Simulation summary

crystal & space group & case & functional & remark & result \\
\hline
α-magnesium pyrovanadate & - & N$_\text{O}$, 4e site (0.17, 0.13, 0.96) & r2SCAN with HSE06 band edges & further charges may be stable & unpaired-electron count n$_{unp}$ at a net charge of +3 0.00; unpaired-electron count n$_{unp}$ at a net charge of +2 1; unpaired-electron count n$_{unp}$ at a net charge of 0 1; unpaired-electron count n$_{unp}$ at a net charge of -1 0.00 \\
Ca$_3$VN$_3$ (calcium vanadium nitride) & Cmcm & H$_\text{i}$ & r2SCAN with HSE06 band edges & - & unpaired-electron count n$_{unp}$ at a net charge of +1 0.00; unpaired-electron count n$_{unp}$ at a net charge of 0 1 \\
silicon diselenide & P2$_1$/c & Se$_\text{Si}$, 4e site (0.34, 0.15, 0.72) & r2SCAN+rVV10 with HSE06 band edges & - & unpaired-electron count n$_{unp}$ at a net charge of +2 0.00; unpaired-electron count n$_{unp}$ at a net charge of +1 1; unpaired-electron count n$_{unp}$ at a net charge of 0 0.00; unpaired-electron count n$_{unp}$ at a net charge of -1 1; unpaired-electron count n$_{unp}$ at a net charge of -2 0.00 \\
yttrium pentaphosphate & C2/c & O$_\text{i}$ & r2SCAN with HSE06 band edges & - & unpaired-electron count n$_{unp}$ at a net charge of +2 0.00; unpaired-electron count n$_{unp}$ at a net charge of +1 1; unpaired-electron count n$_{unp}$ at a net charge of 0 0.00; unpaired-electron count n$_{unp}$ at a net charge of -1 1; unpaired-electron count n$_{unp}$ at a net charge of -2 0.00 \\
beta-boron oxide & Cmc2$_1$ & Be$_\text{B}$ & r2SCAN with HSE06 band edges & - & unpaired-electron count n$_{unp}$ at a net charge of 0 1; unpaired-electron count n$_{unp}$ at a net charge of -1 0.00 \\
diamond-cubic germanium & Fd$\bar{3}$m & Ru$_\text{i}$ & r2SCAN with HSE06 band edges & further charges may be stable & unpaired-electron count n$_{unp}$ at a net charge of -1 1 \\
rhombohedral barium titanate & R3m & Ru$_\text{Ba}$ & r2SCAN with HSE06 band edges & further charges may be stable & unpaired-electron count n$_{unp}$ at a net charge of +4 0.00; unpaired-electron count n$_{unp}$ at a net charge of +2 2; unpaired-electron count n$_{unp}$ at a net charge of +1 1; unpaired-electron count n$_{unp}$ at a net charge of 0 0.00; unpaired-electron count n$_{unp}$ at a net charge of -1 1; unpaired-electron count n$_{unp}$ at a net charge of -2 0.00 \\
sulvanite Cu$_3$VS$_4$ & - & Fe$_\text{Cu}$ & r2SCAN with HSE06 band edges & - & unpaired-electron count n$_{unp}$ at a net charge of +1 4; unpaired-electron count n$_{unp}$ at a net charge of 0 3; unpaired-electron count n$_{unp}$ at a net charge of -1 2 \\
Li$_4$Ta$_3$NbO$_{12}$ (lithium tantalum niobium oxide) & R3 & H$_\text{i}$ & r2SCAN with HSE06 band edges & - & unpaired-electron count n$_{unp}$ at a net charge of +1 0.00; unpaired-electron count n$_{unp}$ at a net charge of 0 1; unpaired-electron count n$_{unp}$ at a net charge of -1 0.00 \\
YMgAlSe$_4$ (yttrium magnesium aluminum selenide) & Imma & Mg$_\text{Y}$ & r2SCAN+rVV10 with HSE06 band edges & further charges may be stable & unpaired-electron count n$_{unp}$ at a net charge of 0 1; unpaired-electron count n$_{unp}$ at a net charge of -1 0.00 \\
wurtzite-stannite copper cadmium tin sulfide & - & N$_\text{S}$, Wyck. 4b, frac. coords. 0.26 0.15 0.36 & r2SCAN with HSE06 band edges & - & unpaired-electron count n$_{unp}$ at a net charge of 0 1; unpaired-electron count n$_{unp}$ at a net charge of -1 0.00 \\
ordered CdSe$_{0.2}$S$_{0.8}$ & R3m & Se$_\text{i}$ & r2SCAN+rVV10 with HSE06 band edges & - & unpaired-electron count n$_{unp}$ at a net charge of +2 0.00; unpaired-electron count n$_{unp}$ at a net charge of +1 1; unpaired-electron count n$_{unp}$ at a net charge of 0 0.00 \\
SrZr6O2F22 & P63mc & Nb on Zr's site, site 6c at 0.17 0.83 0.38 & r2SCAN with HSE06 band edges & The perfect crystal gains by a distortion that a defect or a carrier set off in another calculation, so it is probably unstable at 0 K, and these numbers are for the undistorted form & unpaired-electron count n$_{unp}$ at a net charge of +1 0.00; unpaired-electron count n$_{unp}$ at a net charge of 0 1 \\
copper(I) dicyanamide & Cmcm & Mg$_\text{Cu}$ & r2SCAN+rVV10 with HSE06 band edges & - & unpaired-electron count n$_{unp}$ at a net charge of +1 0.00; unpaired-electron count n$_{unp}$ at a net charge of 0 1; unpaired-electron count n$_{unp}$ at a net charge of -1 0.00 \\
Ba1 O2 Se2 Sr1 Zn2 & P3m1 & Li$_\text{Zn}$, 1c site (2/3, 1/3, 0.77) & r2SCAN with HSE06 band edges & further charges may be stable & unpaired-electron count n$_{unp}$ at a net charge of 0 1; unpaired-electron count n$_{unp}$ at a net charge of -1 0.00 \\
ordered Mg$_{0.2}$Zn$_{0.8}$O & P3m1 & V$_\text{Zn}$, 1a position with (x, y, z) = (0, 0, 0.4) & r2SCAN with HSE06 band edges & - & unpaired-electron count n$_{unp}$ at a net charge of 0 2; unpaired-electron count n$_{unp}$ at a net charge of -1 1; unpaired-electron count n$_{unp}$ at a net charge of -2 0.00 \\
wurtzite AlN & P63mc & Y on Al's site & r2SCAN with HSE06 band edges & - & unpaired-electron count n$_{unp}$ at a net charge of +1 1; unpaired-electron count n$_{unp}$ at a net charge of 0 0.00 \\
Ba1 O8 Pd1 S2 & C2/m & Y$_\text{Ba}$ & r2SCAN with HSE06 band edges & - & unpaired-electron count n$_{unp}$ at a net charge of +1 0.00; unpaired-electron count n$_{unp}$ at a net charge of 0 1 \\
SnHPO4 & P21/c & H vacancy & r2SCAN+rVV10 with HSE06 band edges & further charges may be stable & unpaired-electron count n$_{unp}$ at a net charge of 0 1; unpaired-electron count n$_{unp}$ at a net charge of -1 0.00 \\
wurtzite silicon carbide & - & Al$_\text{C}$ & r2SCAN with HSE06 band edges & - & unpaired-electron count n$_{unp}$ at a net charge of +3 0.00; unpaired-electron count n$_{unp}$ at a net charge of +2 1; unpaired-electron count n$_{unp}$ at a net charge of +1 2 \\
2H-tin disulfide & P$\bar{3}$m1 & F$_\text{S}$ & r2SCAN+rVV10 with HSE06 band edges & - & unpaired-electron count n$_{unp}$ at a net charge of +1 0.00; unpaired-electron count n$_{unp}$ at a net charge of 0 1; unpaired-electron count n$_{unp}$ at a net charge of -1 0.00 \\
celestine (strontium sulfate) & Pnma & Cu$_\text{i}$ & r2SCAN with HSE06 band edges & - & unpaired-electron count n$_{unp}$ at a net charge of +2 1; unpaired-electron count n$_{unp}$ at a net charge of +1 0.00; unpaired-electron count n$_{unp}$ at a net charge of -1 0.00 \\
beta-RbNdMo$_2$O$_8$ & - & F$_\text{O}$, Wyckoff position 8d at (0.23, 0.41, 0.68) & r2SCAN with HSE06 band edges & - & unpaired-electron count n$_{unp}$ at a net charge of +1 0.00; unpaired-electron count n$_{unp}$ at a net charge of 0 1; unpaired-electron count n$_{unp}$ at a net charge of -1 0.00 \\
magnesium selenate & Pnma & V$_\text{Mg}$ & r2SCAN with HSE06 band edges & - & unpaired-electron count n$_{unp}$ at a net charge of +4 0.00; unpaired-electron count n$_{unp}$ at a net charge of +2 0.00; unpaired-electron count n$_{unp}$ at a net charge of +1 1; unpaired-electron count n$_{unp}$ at a net charge of 0 0.00; unpaired-electron count n$_{unp}$ at a net charge of -1 1; unpaired-electron count n$_{unp}$ at a net charge of -2 0.00 \\